DFT results

| compound | symmetry | system | method | percentage ratio of third-order to harmonic forces under classical thermal sampling | percentage contribution of four-phonon processes to the scattering of heat-carrying phonons | percentage contribution of tunneling to thermal conductivity |
|---|---|---|---|---|---|---|
| barium cuprate | Cmcm, No. 63 | temperature: 300 K | DFT (r2SCAN) | 19 | 17 | 6 |
| AuOF | R-3 | at 600 K | DFT (r2SCAN) | 22 | 42 | 19 |
| Cu2MgO4 | I41/amd, No. 141 | temperature: 600 K | DFT (r2SCAN) | 23 | 14 | 8 |
| Tm(SeO3)Cl | Pnma, No. 62 | temperature: 300 K | DFT (r2SCAN) | 16 | 19 | 10 |
| Mg6NiO8 | Fm-3m, No. 225 | temperature: 300 K | r2SCAN+U | 13 | 4 | 4 |
| rhombohedral cadmium titanium oxide | - | temperature: 600 K | DFT (r2SCAN) | 22 | 14 | 21 |
| silver(III) fluoride | Pnma, No. 62 | temperature: 300 K | DFT (r2SCAN) | 24 | 18 | 11 |
| Sr2Sn3O8 | P63mc, No. 186 | temperature: 600 K | DFT (r2SCAN) | 22 | 6 | 19 |
| InGaWO6 | P-31c, No. 163 | temperature: 300 K | DFT (r2SCAN) | 15 | 4 | 7 |
| LaAu3Sc4O12 | Im-3, No. 204 | temperature: 300 K | DFT (r2SCAN) | 15 | 5 | 3 |
| ZnCoTeO6 | P-31c | at 300 K | r2SCAN+U | 14 | 7 | 5 |
| Rb2AgVS4 | Fddd, No. 70 | temperature: 300 K | r2SCAN+rVV10 | 21 | 29 | 32 |
| MgMn2SnO6 | R3 | at 600 K | r2SCAN+U | 21 | 8 | 12 |
| Mg2PdO4 | Imma, No. 74 | temperature: 600 K | DFT (r2SCAN) | 21 | 6 | 4 |
| Ti2Ni2AlSb | I-42d, No. 122 | temperature: 600 K | DFT (r2SCAN) | 19 | 4 | 5 |
| Pr2O2(CN2) | P-3m1, No. 164 | temperature: 300 K | DFT (r2SCAN) | 16 | 18 | 4 |